- SrAg2SiSe2S2 (space group C2): HSE06 + SOC σ/τ (undoped, 900 K) 0.00073 ×10¹⁸ per Ω m s
- InTeS (space group P21/c): HSE06 + SOC σ/τ (undoped, 300 K) 0.00060 ×10¹⁸ per Ω m s, σ/τ (undoped, 600 K) 0.14 ×10¹⁸ per Ω m s, σ/τ (undoped, 900 K) 1.1 ×10¹⁸ per Ω m s
- beta-Zr2N2S: r2SCAN + SOC (remark: The undoped crystal's own electrons and holes change the coefficient by 10 μV/K or more up to 10¹⁸ per cm³ at 900 K, and the second set's often at heavier doping and lower temperature too. Those values hang on the gap, and on giving electrons and holes the same relaxation time. r2SCAN usually makes a gap too narrow. HSE06 gives these bands a gap of 1.43 eV) σa/τ (undoped, 600 K) 0.00074 ×10¹⁸ per Ω m s, σa/τ (undoped, 900 K) 0.024 ×10¹⁸ per Ω m s, intrinsic c-axis conductivity per unit relaxation time (σc/τ) at T = 600 K 0.00057 ×10¹⁸ per Ω m s, intrinsic c-axis conductivity per unit relaxation time (σc/τ) at T = 900 K 0.017 ×10¹⁸ per Ω m s
- CuAlGeSe4 (space group I-4): HSE06 + SOC σ/τ (undoped, 900 K) 4.8e-05 ×10¹⁸ per Ω m s